Within r²SCAN, La4Au3Cu (space group Pmm2) is found to have a cell volume of 217.0 Å³ and a number of atoms in the cell of 8.
Within r²SCAN, Ca₇MnN₆ (calcium manganese nitride) (space group Pbcn, No. 60) is found to have a conventional cell volume (Z = 4) of 865.2 Å³.
Within r2SCANh, Mg₂SeS (space group R-3m, No. 166) is found to have a volume of the unit cell (hexagonal axes) of 227.3 Å³ and a number of formula units Z of 3.
Within r2SCAN+U, CoAs₂O₆ (space group P-31m, No. 162) is found to have a unit cell volume (Z = 1) of 89.46 Å³.
Within PBEsol, Ag₂MgGeO₄ (space group I-4, No. 82) is found to have a unit cell volume (Z = 2) of 217.7 Å³.
Within PET-MAD-S 1.6 (machine-learned potential), CsRbHfF₆ (cesium rubidium hafnium fluoride) (space group P3m1, No. 156) is found to have a unit cell volume of 164.5 Å³, a number of atoms in the cell of 9 and a volume per atom of 18.28 Å³.
Within r2SCANh, Mg5Al2O8 (space group R3m) is found to have a cell volume V (hexagonal axes) of 2084 Å³, a number of formula units Z of 15 and a volume per atom of 9.260 Å³.
Within HISS+SOC, Sn₂GeTe₄ (space group C2/m, No. 12) is found to have a cell volume V (Z = 2) of 432.7 Å³.